Calculated properties

Crystal, Symmetry, Case, Functional, Result
hexagonal GaRuU, P-62m, +2.25% [0001] uniaxial strain, GGA-PBEsol, density of states within about 0.2 eV of the Fermi energy 1.760 states/eV per atom; spin polarization ratio near the Fermi energy 51.35 %; largest local spin magnetic moment μ_spin 1.324 Bohr magnetons; strain energy per atom 2.689 meV/atom; uniaxial stress (tension positive) 2.513 GPa
monoclinic PtRh5Hf4, C2/m, -, r²SCAN, C11 303 GPa; C12 158 GPa; C13 146 GPa; C22 291 GPa; C23 177 GPa; C33 313 GPa
rhombohedral ErKTe2, R-3m, -, GGA-PBEsol, calculated energy band gap 0.00 eV
tetragonal InAuSe2, P42/m, -, r2SCAN+rVV10 shifted to the HSE06 gap, "direct optical absorption onset E_onset at 1 μm⁻¹ 3.38 eV; calculated E_onset − Eg 0.39 eV; direct optical absorption onset E_onset at 10 μm⁻¹ 3.67 eV; linear absorption coefficient (direct transitions, 589 nm) 0.00 per μm; maximum theoretical PV efficiency for a 0.5-micrometer-thick absorber (direct absorption only) 1.5 %"